Computed values

PET-OMAD-S (machine-learned potential) predicts that Mg3Zn2Te5 (space group I-4m2) (+2.25% uniaxial strain along [001], other dimensions held) has an E$_{strained}$ − E$_{unstrained}$ of 2.617 meV per atom and a uniaxial stress (+ tensile, − compressive) of 1.190 GPa.
SevenNet-l3i5 (machine-learned potential) gives monoclinic Sr$_{2}$Ni$_{6}$Sn (space group C2/m, No. 12) (-0.5% uniaxial strain parallel to [100]) an E$_{strained}$ − E$_{unstrained}$ of 0.081 meV per atom and a uniaxial stress (+ tensile, − compressive) of -0.305 GPa.